| Formula | Symmetry | Case | Theory | Remark | Result |
|---|---|---|---|---|---|
| LaRhGa2 | P21/m | - | r2SCAN meta-GGA | - | electric field gradient V$_{zz}$ at Ga 6.14 ×10²¹ V/m²; EFG asymmetry (Ga) 0.10; absolute value of eQV_zz/h at the gallium nucleus 25.4 MHz; highest-frequency Ga NQR line 12.7 MHz |
| monoclinic HfO$_{2}$ | P2$_{1}$/c | W–vacancy complex (W$_{\mathrm{Hf}}$–V$_{\mathrm{Hf}}$) | PBE0 | the host may rearrange around W_Hf–v_Hf(+1); W_Hf–v_Hf can rearrange into a lower defect | transition level (-2/+1) above E$_{v}$ 1.93 eV |
| Ba$_{6}$Sr$_{2}$MgCa$_{3}$ | Imm2 | uniaxial strain ε = -0.75% along [100] | DFT (PBEsol) | - | lowest zone-centre optic mode frequency (negative when imaginary) 25.44 cm^-1 |
| Ca3Ge5 | P-62m | - | r2SCAN meta-GGA | - | mean atomic volume 23.5 Å³ per atom |
| PdSi$_{3}$P$_{4}$(102) surface | I$\bar{4}$2m | PdSi$_{3}$P$_{4}$ termination above PdSi$_{3}$P$_{4}$, from the bulk band edges | HSE06 hybrid DFT | - | surface electron affinity χ 4.79 eV |
| Mn$_{2}$Co$_{3}$IrAl$_{2}$ | P$\bar{4}$m2 | - | r2SCAN meta-GGA | - | net spin moment 1.04 μB/atom |
| Ni$_{2}$RuPtAl$_{4}$ | R$\bar{3}$m | - | r2SCAN meta-GGA | - | 3p orbital population per Al atom (occupied states) 2.2; Al 3p-band center vs. E$_{F}$ (occupied states) -4.65 eV |
| PbZrO3 | R-3c | - | r2SCAN meta-GGA | - | electric field gradient V$_{zz}$ at Pb 16.1 ×10²¹ V/m²; EFG asymmetry (Pb) 0.00; electric field gradient V$_{zz}$ at Zr 2.01 ×10²¹ V/m²; EFG asymmetry (Zr) 0.00; absolute value of eQV_zz/h at the zirconium nucleus 8.57 MHz; highest-frequency Zr NQR line 2.57 MHz |